Simulation summary

r²SCAN shifted to the HSE06 gap gives orthorhombic Li₂SrAsH (Cmcm, no. 63) a calculated onset above band gap of 0.41 eV, an onset of direct absorption at 10 per μm of 2.82 eV, a direct absorption at 589 nm of 0.00 per μm and an efficiency of an ideal solar cell 0.5 μm thick by direct absorption of 13.1 %.

r²SCAN+rVV10 shifted to the HSE06 gap predicts that Tl3Y2SbS6 (C2/m) has a calculated onset above band gap of 0.38 eV, an onset of direct absorption at 10 per μm of 2.32 eV, a direct absorption at 589 nm of 6.0 per μm and an efficiency of an ideal solar cell 0.5 μm thick by direct absorption of 19.7 %.

r²SCAN+rVV10 shifted to the HSE06 gap gives Ba2Sr2As2O (I4/mmm) a calculated onset above band gap of 0.02 eV, an onset of direct absorption at 10 per μm of 2.72 eV, a direct absorption at 589 nm of 5.3 per μm and an efficiency of an ideal solar cell 0.5 μm thick by direct absorption of 31.7 %.

r²SCAN+rVV10 shifted to the HSE06 gap gives AgHgSBr (Pmma) a calculated onset above band gap of 0.32 eV, an onset of direct absorption at 10 per μm of 3.67 eV, a direct absorption at 589 nm of 0.00 per μm and an efficiency of an ideal solar cell 0.5 μm thick by direct absorption of 7.1 %.